| formula | space group | theory | result |
|---|---|---|---|
| zinc cobalt selenide (ZnCo₂Se₄) | Fd3̄m | r2SCAN+rVV10 | mass per unit volume 6.49 g cm⁻³; decomposition energy (negative if stable) 20 meV per atom; cohesive energy E_c 3.68 eV/atom |
| YNiSi | P-6m2 | GGA-PBEsol | mass per unit volume 5.61 g cm⁻³; decomposition energy (negative if stable) 46 meV per atom; DOS at the Fermi level 0.81 per eV per atom |